Simulation summary

DFT (PBEsol) predicts that LaFe2Al (R-3m) has a volume of 18.6 Å³/atom.

r²SCAN+rVV10 predicts that Sr4SnTe5 (#79) (evaluated at temperature T = 300 K) has a frequency at 50% cumulative lattice thermal conductivity of 40 cm-1 and a frequency at 90% cumulative lattice thermal conductivity of 95 cm-1.

r²SCAN+rVV10 gives FrHgAmSe3 (Cmcm) a volume of 32.4 Å³/atom.

DFT (r2SCAN) predicts that BaCuSn3 (#107) has an a-axis lattice constant of 4.944 Å, a unit cell dimension c of 11.02 Å, a theoretical density of 6.870 g cm⁻³ and a mean distance to the closest neighbouring atom of 2.862 Å.

DFT (r2SCAN) predicts that CoB (#62) has a closest B–B contact distance of 1.84 Å and a Co–B nearest-neighbor distance of 2.06 Å.

r²SCAN+rVV10 predicts that C9H3BrOS2 (#2) has an E_hull of 332 meV atom⁻¹, a cohesive energy (E_coh) of 5.36 eV per atom and a theoretical density of 2.10 g cm⁻³.

DFT (r2SCAN) gives BaSr2Ca10 (#69) a Ba 5p orbital occupancy per atom of 6.0 and a centroid of the occupied Ba 5p PDOS (EF = 0) of -14.92 eV.

DFT (r2SCAN) predicts that YCu3Au2 (P6/mmm) has a hyperbolic window width of 0.00 eV and a ⟨ε2^inter⟩ (800–2500 nm) of 34.